First-principles data

Q: What does PBEsol+DMFT give for Cr3 P4 (space group Immm, No. 71)?
A: The electronic specific heat coefficient C_el/T is 11.193 mJ/(mol K²).

Task: estimate the PBEsol+DMFT result for Fe2YO (space group Imma) (-0.5% uniaxial strain along [010]) (remark: doubtful: the result may have an error that comes from the set-up or the analysis).
Answer: electronic specific heat coefficient C_el/T 26.316 mJ/(mol K²)

Task: estimate the PBEsol+DMFT result for Al1 N2 Ti2 V1 (space group Imm2, No. 44).
Answer: electronic specific heat coefficient C_el/T 12.708 mJ/(mol K²)

Task: estimate the PBEsol+DMFT result for CuFeCoSn2 (space group Pmma).
Answer: electronic specific heat coefficient C_el/T 22.225 mJ/(mol K²)

Task: estimate the PBEsol+DMFT result for a (11-20) slab of C1 Cu1 Nb2 S2 (space group P3m1, No. 156) (5.0 Å thick).
Answer: electronic specific heat coefficient C_el/T 4.050 mJ/(mol K²)

Task: estimate the PBEsol+DMFT result for TiAl2 (space group Cmcm) (on the lattice of MoAl2).
Answer: electronic specific heat coefficient C_el/T 4.656 mJ/(mol K²)

Q: What does PBEsol+DMFT give for Mo2 Nb3 Pd1 (space group P4/mmm, No. 123)?
A: The electronic specific heat coefficient C_el/T is 18.036 mJ/(mol K²).

Task: estimate the PBEsol+DMFT result for Nb1 Pt2 S3 Se3 (space group Cm, No. 8).
Answer: electronic specific heat coefficient C_el/T 3.888 mJ/(mol K²)